Calculated properties

[r2SCAN+rVV10] Ba2TaS4 [I4/mmm]: magnetic moment = 0.00 Bohr magnetons per atom
[r²SCAN] cubic Co6Y12Ge [No. 204]: magnetic moment = 0.03 Bohr magnetons per atom